Formula & Symmetry & Functional & Real permittivity ε′ at 633 nm & Imaginary part of the dielectric function at 633 nm \\
\hline
Ca1 Zn2 & Imma & r²SCAN & -12 & 21 \\
Ag2 In1 Se4 Tl1 & I$\bar{4}$ & r2SCAN+rVV10 & 3.7 & 6.3 \\
Au3 In2 Sb2 & C2/m & r²SCAN & -11 & 26 \\
Ag1 In5 Te8 & F$\bar{4}$3m & r2SCAN+rVV10 & 13 & 5.4 \\
Cu2 Ga3 Pd1 & Pmc2$_{1}$ & r²SCAN & -7.0 & 24 \\
Ni4 Pd1 Y1 & F$\bar{4}$3m & r²SCAN & -7.7 & 21 \\
Mo6 Si1 Zn1 & Pm$\bar{3}$ & r²SCAN & 6.1 & 32 \\
Ag2 Se4 Te1 & Pbam & r2SCAN+rVV10 & 0.27 & 13 \\
In2 Rh3 Ti2 & R$\bar{3}$m & r²SCAN & 10 & 18 \\
ZrTa2NbB4 & Pmm2 & r²SCAN & 1.7 & 19 \\
Gd2InGe2 & P4/mbm & r²SCAN & 6.1 & 19 \\
Ag4 Au1 Ga3 & I4/mmm & r²SCAN & -24 & 14 \\